Computed values

At the optB88-vdW level, WNi3Mg2 [P4/mmm] shows a density of states within about 0.4 eV of the Fermi level of 0.582 states/eV per atom.

According to r2SCAN meta-GGA, Te substituting for Se in Bi4SeS [P-3m1] (1 in 6) has a density of states within about 0.4 eV of the Fermi level of 0.458 states/eV per atom.

According to DFT-LDA, CoNi7Si2Ge2 [Pm] has a density of states within about 0.4 eV of the Fermi level of 0.461 states/eV per atom.

At the GGA-PBEsol level, a neutral W vacancy (site 1 of 2) in W2Mo3AlN6 [P3m1] (48-atom cell) shows a density of states within about 0.4 eV of the Fermi level of 0.480 states/eV per atom.

According to r2SCAN meta-GGA, the point defect Ir_Rh (11-fold site) in NbRh5Si [P4/mmm] (1 in 20) has a density of states within about 0.4 eV of the Fermi level of 0.670 states/eV per atom.

According to rev-vdW-DF2, TaSn3S2Se6 [P3m1] has a density of states within about 0.4 eV of the Fermi level of 0.242 states/eV per atom.

According to HSE06+D3(BJ), V4Se3S5 [Cm] has a density of states within about 0.4 eV of the Fermi level of 0.182 states/eV per atom, a spin polarisation near the Fermi level of 56.47 % and a largest spin moment on one atom of 1.459 μB.

At the GGA-PBEsol level, Tl6Si5 [R-3c] shows a density of states within about 0.4 eV of the Fermi level of 0.301 states/eV per atom, a shear modulus (Hill average) of 19.21 GPa, a Young's modulus (Hill average) of 50.93 GPa, an elastic constant C11 of 70.97 GPa, an elastic constant C12 of 35.30 GPa and an elastic constant C13 of 36.08 GPa.